Computed values

We ran PBE+U linear response on cubic Ba₂FeOsO₆ in Fm-3m (transition: Néel) and found that its Weiss constant θ from linear-response Jij is -381 K.
We ran r2SCAN linear response on MnO in P42/mnm and found that its Weiss constant θ from linear-response Jij is -1030 K. In experiments on MnO (fcc, Fm-3m), the Curie-Weiss temperature is -610 K.
When CaYMnGe2 in Cmcm (transition: Néel) is calculated with PBE linear response, the Weiss constant θ from linear-response Jij is -519 K and the width of the magnon spectrum calculated by linear response is 104 meV.
When orthorhombic AgFeSe₂ in Pna2₁ (transition: Néel) is calculated with PBE+U linear response, the Weiss constant θ from linear-response Jij is -865 K, the width of the magnon spectrum calculated by linear response is 126 meV and the spin-wave speed c from linear-response exchange parameters is 50.5 km s⁻¹.
When monoclinic K₃Fe₂Cl₉ in C2 (transition: Néel) is calculated with r2SCAN linear response, the Weiss constant θ from linear-response Jij is -336 K, the width of the magnon spectrum calculated by linear response is 26 meV and the spin-wave speed c from linear-response exchange parameters is 11.3 km s⁻¹.
We ran PBE linear response on tetragonal Fe₄BeB in P4/nbm (transition: Curie) and found that its Weiss constant θ from linear-response Jij is 1228 K, its width of the magnon spectrum calculated by linear response is 648 meV and its spin-wave stiffness D from linear response is 147 meV Å².